Computed values

Calculations on n-type conduction in PtSeS (#156) with HSE06 with spin–orbit coupling yield a maximum PF/τ at 300 K with a Seebeck coefficient of at least 100 μV/K in magnitude of 33 ×10¹⁰ W/(m K² s).
With r²SCAN with spin–orbit coupling, we obtain for holes in AgIn3Sb2Te2 (P-4m2) (remark: The undoped crystal's own electrons and holes change the coefficient by 10 μV/K or more up to 10¹⁹ per cm³ at 300 K, up to 10¹⁹ at 600 K and up to 10²⁰ at 900 K, and the second set's often at heavier doping and lower temperature too. Those values, of which some even have their sign reversed, hang on the gap, and on giving electrons and holes the same relaxation time. r2SCAN usually makes a gap too narrow. HSE06 gives these bands a gap of 0.27 eV) a peak thermoelectric power factor per relaxation time at 300 K of 4.3 ×10¹⁰ W/(m K² s) and a peak thermoelectric power factor per relaxation time at 600 K of 12 ×10¹⁰ W/(m K² s).
With HSE06 with spin–orbit coupling, we obtain for mobile holes (h⁺) in MoInO$_4$F (#12) (remark: The holes are so heavy that they may hop rather than move in bands, which the calculation assumes) a peak thermoelectric power factor per relaxation time at 300 K of 14 ×10¹⁰ W/(m K² s), a peak thermoelectric power factor per relaxation time at 600 K of 19 ×10¹⁰ W/(m K² s) and a peak thermoelectric power factor per relaxation time at 900 K of 18 ×10¹⁰ W/(m K² s).
Calculations on electrons in WMoO6 (Amm2) with r²SCAN with spin–orbit coupling yield a peak thermoelectric power factor per relaxation time at 300 K of 22 ×10¹⁰ W/(m K² s), a peak thermoelectric power factor per relaxation time at 600 K of 48 ×10¹⁰ W/(m K² s) and a peak thermoelectric power factor per relaxation time at 900 K of 74 ×10¹⁰ W/(m K² s).
With HSE06 with spin–orbit coupling, we obtain for holes in BaGa2O4 (Cmc21) (remark: The holes are so heavy that they may hop rather than move in bands, which the calculation assumes) a peak thermoelectric power factor per relaxation time at 300 K of 5.2 ×10¹⁰ W/(m K² s), a peak thermoelectric power factor per relaxation time at 600 K of 5.7 ×10¹⁰ W/(m K² s) and a peak thermoelectric power factor per relaxation time at 900 K of 6.1 ×10¹⁰ W/(m K² s).
With r²SCAN with spin–orbit coupling, we obtain for n-type conduction in Pt$_2$BaP$_3$ (#14) (remark: The undoped crystal's own electrons and holes change the coefficient by 10 μV/K or more up to 10¹⁸ per cm³ at 300 K, up to 10²⁰ at 600 K and up to 10²⁰ at 900 K, and the second set's often at heavier doping and lower temperature too. Those values, of which some even have their sign reversed, hang on the gap, and on giving electrons and holes the same relaxation time. r2SCAN usually makes a gap too narrow. HSE06 gives these bands a gap of 0.46 eV) a peak thermoelectric power factor per relaxation time at 300 K of 9.9 ×10¹⁰ W/(m K² s), a peak thermoelectric power factor per relaxation time at 600 K of 22 ×10¹⁰ W/(m K² s) and a peak thermoelectric power factor per relaxation time at 900 K of 29 ×10¹⁰ W/(m K² s).
With r²SCAN with spin–orbit coupling, we obtain for n-type conduction in AlNa$_3$P$_2$ (#72) a maximum PF/τ at 300 K with a Seebeck coefficient of at least 100 μV/K in magnitude of 7.9 ×10¹⁰ W/(m K² s).
Calculations on mobile holes (h⁺) in Ba$_3$SiO$_5$ (#140) with HSE06 with spin–orbit coupling yield a peak thermoelectric power factor per relaxation time at 300 K of 41 ×10¹⁰ W/(m K² s), a peak thermoelectric power factor per relaxation time at 600 K of 75 ×10¹⁰ W/(m K² s) and a peak thermoelectric power factor per relaxation time at 900 K of 94 ×10¹⁰ W/(m K² s).
With HSE06 with spin–orbit coupling, we obtain for mobile holes (h⁺) in orthorhombic SiSe$_2$ a peak thermoelectric power factor per relaxation time at 300 K of 11 ×10¹⁰ W/(m K² s), a peak thermoelectric power factor per relaxation time at 600 K of 23 ×10¹⁰ W/(m K² s) and a peak thermoelectric power factor per relaxation time at 900 K of 32 ×10¹⁰ W/(m K² s).
Calculations on holes in InAl2As3 (Cc) with HSE06 with spin–orbit coupling yield a maximum PF/τ at 300 K with a Seebeck coefficient of at least 100 μV/K in magnitude of 7.4 ×10¹⁰ W/(m K² s) and a maximum PF/τ at 600 K with a Seebeck coefficient of at least 100 μV/K in magnitude of 31 ×10¹⁰ W/(m K² s).
With HSE06 with spin–orbit coupling, we obtain for electrons in CsLi2Cl3 (Pbcn) a peak thermoelectric power factor per relaxation time at 300 K of 2.7 ×10¹⁰ W/(m K² s), a peak thermoelectric power factor per relaxation time at 600 K of 7.4 ×10¹⁰ W/(m K² s) and a peak thermoelectric power factor per relaxation time at 900 K of 14 ×10¹⁰ W/(m K² s).
Calculations on electrons in CuAu-ordered InGaP2 (P-4m2) with HSE06 with spin–orbit coupling yield a maximum PF/τ at 300 K with a Seebeck coefficient of at least 100 μV/K in magnitude of 1.5 ×10¹⁰ W/(m K² s) and a maximum PF/τ at 600 K with a Seebeck coefficient of at least 100 μV/K in magnitude of 18 ×10¹⁰ W/(m K² s).
Calculations on holes in beta-V2O5 (P21/m) with r²SCAN with spin–orbit coupling yield a peak thermoelectric power factor per relaxation time at 300 K of 14 ×10¹⁰ W/(m K² s), a peak thermoelectric power factor per relaxation time at 600 K of 23 ×10¹⁰ W/(m K² s) and a peak thermoelectric power factor per relaxation time at 900 K of 26 ×10¹⁰ W/(m K² s).
Calculations on mobile holes (h⁺) in Al$_2$InSb$_3$ (#9) with r²SCAN with spin–orbit coupling (remark: The undoped crystal's own electrons and holes change the coefficient by 10 μV/K or more up to 10¹⁸ per cm³ at 900 K, and the second set's often at heavier doping and lower temperature too. Those values hang on the gap, and on giving electrons and holes the same relaxation time. r2SCAN usually makes a gap too narrow. HSE06 gives these bands a gap of 1.39 eV) yield a maximum PF/τ at 600 K with a Seebeck coefficient of at least 100 μV/K in magnitude of 16 ×10¹⁰ W/(m K² s).
Calculations on mobile holes (h⁺) in SiO$_2$ (#122) with r²SCAN with spin–orbit coupling yield a peak thermoelectric power factor per relaxation time at 300 K of 16 ×10¹⁰ W/(m K² s), a peak thermoelectric power factor per relaxation time at 600 K of 31 ×10¹⁰ W/(m K² s) and a peak thermoelectric power factor per relaxation time at 900 K of 36 ×10¹⁰ W/(m K² s).
Calculations on n-type conduction in ZnSr$_2$AsP (#36) with HSE06 with spin–orbit coupling yield a maximum PF/τ at 300 K with a Seebeck coefficient of at least 100 μV/K in magnitude of 4.9 ×10¹⁰ W/(m K² s), a maximum PF/τ at 600 K with a Seebeck coefficient of at least 100 μV/K in magnitude of 14 ×10¹⁰ W/(m K² s) and a maximum PF/τ at 900 K with a Seebeck coefficient of at least 100 μV/K in magnitude of 31 ×10¹⁰ W/(m K² s).
Calculations on mobile holes (h⁺) in ZnH$_4$C$_4$O$_4$ (#15) with r²SCAN with spin–orbit coupling (remark: The holes are so heavy that they may hop rather than move in bands, which the calculation assumes) yield a peak thermoelectric power factor per relaxation time at 300 K of 8.6 ×10¹⁰ W/(m K² s), a peak thermoelectric power factor per relaxation time at 600 K of 12 ×10¹⁰ W/(m K² s) and a peak thermoelectric power factor per relaxation time at 900 K of 13 ×10¹⁰ W/(m K² s).
Calculations on mobile holes (h⁺) in TaLiO$_3$ (#198) with HSE06 with spin–orbit coupling yield a peak thermoelectric power factor per relaxation time at 300 K of 32 ×10¹⁰ W/(m K² s), a peak thermoelectric power factor per relaxation time at 600 K of 35 ×10¹⁰ W/(m K² s) and a peak thermoelectric power factor per relaxation time at 900 K of 35 ×10¹⁰ W/(m K² s).
Calculations on mobile holes (h⁺) in MoCu$_2$O$_4$ (#227) with r²SCAN with spin–orbit coupling (remark: The undoped crystal's own electrons and holes change the coefficient by 10 μV/K or more up to 10¹⁸ per cm³ at 600 K and up to 10²⁰ at 900 K, and the second set's often at heavier doping and lower temperature too. Those values, of which some even have their sign reversed, hang on the gap, and on giving electrons and holes the same relaxation time. r2SCAN usually makes a gap too narrow. HSE06 gives these bands a gap of 1.94 eV) yield a peak thermoelectric power factor per relaxation time at 300 K of 21 ×10¹⁰ W/(m K² s), a peak thermoelectric power factor per relaxation time at 600 K of 27 ×10¹⁰ W/(m K² s) and a peak thermoelectric power factor per relaxation time at 900 K of 25 ×10¹⁰ W/(m K² s).
Calculations on n-type conduction in HgCu$_2$GeTe$_3$S (#8) with HSE06 with spin–orbit coupling yield a maximum PF/τ at 300 K with a Seebeck coefficient of at least 100 μV/K in magnitude of 1.8 ×10¹⁰ W/(m K² s), a maximum PF/τ at 600 K with a Seebeck coefficient of at least 100 μV/K in magnitude of 7.2 ×10¹⁰ W/(m K² s) and a maximum PF/τ at 900 K with a Seebeck coefficient of at least 100 μV/K in magnitude of 17 ×10¹⁰ W/(m K² s).
Calculations on holes in Sr2CaMoO6 (Pmmn) with HSE06 with spin–orbit coupling yield a peak thermoelectric power factor per relaxation time at 300 K of 14 ×10¹⁰ W/(m K² s), a peak thermoelectric power factor per relaxation time at 600 K of 36 ×10¹⁰ W/(m K² s) and a peak thermoelectric power factor per relaxation time at 900 K of 51 ×10¹⁰ W/(m K² s).
Calculations on mobile holes (h⁺) in gittinsite (ZrCaSi$_2$O$_7$) with HSE06 with spin–orbit coupling yield a peak thermoelectric power factor per relaxation time at 300 K of 13 ×10¹⁰ W/(m K² s), a peak thermoelectric power factor per relaxation time at 600 K of 19 ×10¹⁰ W/(m K² s) and a peak thermoelectric power factor per relaxation time at 900 K of 19 ×10¹⁰ W/(m K² s).
Calculations on mobile holes (h⁺) in In$_3$BiS$_4$ (#9) with HSE06 with spin–orbit coupling yield a peak thermoelectric power factor per relaxation time at 300 K of 5.9 ×10¹⁰ W/(m K² s), a peak thermoelectric power factor per relaxation time at 600 K of 9.6 ×10¹⁰ W/(m K² s) and a peak thermoelectric power factor per relaxation time at 900 K of 10 ×10¹⁰ W/(m K² s).
With HSE06 with spin–orbit coupling, we obtain for holes in L12 ZrPt3 (Pm-3m) a peak thermoelectric power factor per relaxation time at 300 K of 0.77 ×10¹⁰ W/(m K² s), a peak thermoelectric power factor per relaxation time at 600 K of 0.39 ×10¹⁰ W/(m K² s) and a peak thermoelectric power factor per relaxation time at 900 K of 0.95 ×10¹⁰ W/(m K² s).
Calculations on n-type conduction in InBiBa$_2$S$_5$ (#36) with r²SCAN with spin–orbit coupling yield a peak thermoelectric power factor per relaxation time at 300 K of 10 ×10¹⁰ W/(m K² s), a peak thermoelectric power factor per relaxation time at 600 K of 19 ×10¹⁰ W/(m K² s) and a peak thermoelectric power factor per relaxation time at 900 K of 26 ×10¹⁰ W/(m K² s).
With r²SCAN with spin–orbit coupling, we obtain for mobile holes (h⁺) in ordered MgSe$_{0.75}$S$_{0.25}$ (#221) a peak thermoelectric power factor per relaxation time at 300 K of 12 ×10¹⁰ W/(m K² s), a peak thermoelectric power factor per relaxation time at 600 K of 42 ×10¹⁰ W/(m K² s) and a peak thermoelectric power factor per relaxation time at 900 K of 79 ×10¹⁰ W/(m K² s).
With HSE06 with spin–orbit coupling, we obtain for n-type conduction in tetradymite-type Bi$_2$Te$_2$Se (#166) a peak thermoelectric power factor per relaxation time at 300 K of 3.7 ×10¹⁰ W/(m K² s), a peak thermoelectric power factor per relaxation time at 600 K of 9.6 ×10¹⁰ W/(m K² s) and a peak thermoelectric power factor per relaxation time at 900 K of 20 ×10¹⁰ W/(m K² s).
With HSE06 with spin–orbit coupling, we obtain for mobile holes (h⁺) in AgNO$_3$ (#160) a peak thermoelectric power factor per relaxation time at 300 K of 24 ×10¹⁰ W/(m K² s), a peak thermoelectric power factor per relaxation time at 600 K of 40 ×10¹⁰ W/(m K² s) and a peak thermoelectric power factor per relaxation time at 900 K of 42 ×10¹⁰ W/(m K² s).
Calculations on n-type conduction in GeAs$_2$Se$_4$ (#166) with HSE06 with spin–orbit coupling yield a peak thermoelectric power factor per relaxation time at 300 K of 19 ×10¹⁰ W/(m K² s), a peak thermoelectric power factor per relaxation time at 600 K of 68 ×10¹⁰ W/(m K² s) and a peak thermoelectric power factor per relaxation time at 900 K of 120 ×10¹⁰ W/(m K² s).
With hybrid DFT (HSE06), we obtain for n-type conduction in Nd$_2$O$_2$CN$_2$ (#164) a peak thermoelectric power factor per relaxation time at 300 K of 13 ×10¹⁰ W/(m K² s), a peak thermoelectric power factor per relaxation time at 600 K of 31 ×10¹⁰ W/(m K² s) and a peak thermoelectric power factor per relaxation time at 900 K of 44 ×10¹⁰ W/(m K² s).
With HSE06 with spin–orbit coupling, we obtain for n-type conduction in SrScO$_5$As (#15) a peak thermoelectric power factor per relaxation time at 300 K of 2.8 ×10¹⁰ W/(m K² s), a peak thermoelectric power factor per relaxation time at 600 K of 7.8 ×10¹⁰ W/(m K² s) and a peak thermoelectric power factor per relaxation time at 900 K of 14 ×10¹⁰ W/(m K² s).
With r²SCAN with spin–orbit coupling, we obtain for n-type conduction in CuLaBaTeS$_2$ (#63) a peak thermoelectric power factor per relaxation time at 300 K of 4.5 ×10¹⁰ W/(m K² s), a peak thermoelectric power factor per relaxation time at 600 K of 12 ×10¹⁰ W/(m K² s) and a peak thermoelectric power factor per relaxation time at 900 K of 20 ×10¹⁰ W/(m K² s).